According to r²SCAN+U, NaMnPdO4 [Imma, No. 74] has a closest Mn–O contact distance of 1.97 Å, a closest Pd–O contact distance of 2.01 Å and a closest Na–O contact distance of 2.18 Å. At the DFT-r2SCAN level, Pd9Zn2In [P4/mmm, No. 123] shows a first-neighbor distance r(Pd–Pd) of 2.72 Å, a closest Pd–Zn contact distance of 2.72 Å and a closest Pd–In contact distance of 2.79 Å. At the DFT-r2SCAN level, YHfNi2As2 [P63/mmc, No. 194] shows a closest Ni–As contact distance of 2.35 Å, a closest Hf–Ni contact distance of 2.66 Å and a closest Y–As contact distance of 2.93 Å. At the DFT-r2SCAN level, AgAu3Sn [Cmcm] shows a closest Ag–Au contact distance of 2.85 Å, a first-neighbor distance r(Au–Au) of 2.87 Å and a closest Au–Sn contact distance of 2.88 Å.